TaVW intermetallic (P4/nmm, No. 129) by DFT-r2SCAN → unit cell volume 94.44 Å³, number of formula units Z 2, volume per atom 15.74 Å³
GeSiO4 (Cmmm, No. 65) by DFT (LDA) → cell volume 100.7 Å³, number of formula units Z 2
MgNd2CoCd (P4/mmm) by DFT-PBEsol → cell volume V (5 atoms) 123.7 Å³
rubidium bismuth copper chloride (Rb2BiCuCl6) (Fm-3m, No. 225) by DFT-PBEsol → unit cell volume (40 atoms) 1091 Å³
hafnium zirconium vanadium nitride (HfZrVN3) (P3m1, No. 156) by DFT-PBEsol (remark: doubtful) → cell volume 63.32 Å³, number of formula units Z 1
Sr2IrAl2 intermetallic (C2/m, No. 12) by DFT-PBEsol → unit-cell volume 516.6 Å³, number of formula units Z 4, volume per atom 25.83 Å³
niobium vanadium iron antimonide (NbV3Fe4Sb4) (P-43m, No. 215) by DFT-PBEsol → unit cell volume 191.9 Å³, number of atoms in the cell 12
zirconium zinc germanide (ZrZn2Ge2) (Cmcm, No. 63) by DFT-r2SCAN → cell volume V 331.2 Å³, number of atoms in the cell 20
perovskite holmium scandate by DFT-r2SCAN → cell volume V (20 atoms) 242.0 Å³
HfSiGe2 (R3m, No. 160) by DFT-PBEsol → unit-cell volume (hexagonal axes) 292.2 Å³, number of atoms in the cell 12
zirconium niobium nitride (ZrNb2N3) (R32, No. 155) by DFT-PBEsol → volume of the conventional unit cell (hexagonal axes) 390.3 Å³, number of atoms in the cell 36, volume per atom 10.84 Å³
barium lanthanum yttrium sulfide (Ba8LaYS10) (P4, No. 75) by MACE-MPA-0 (machine-learned potential) → unit cell volume 627.5 Å³, number of formula units Z 1
magnesium vanadium selenide (MgV2Se4) (C2/m, No. 12) by PET-OMat-S (machine-learned potential) → conventional cell volume (14 atoms) 273.7 Å³
HfW3O8 (Pmmm) by DFT-PBEsol → unit cell volume (Z = 1) 136.9 Å³
vanadium niobium carbide (VNbC2) (P-6m2, No. 187) by DFT-PBEsol → unit cell volume (4 atoms) 46.92 Å³, volume per atom 11.73 Å³
TaCu2Al (P4mm) by r2SCAN+SOC → unit-cell volume 55.36 Å³, number of formula units Z 1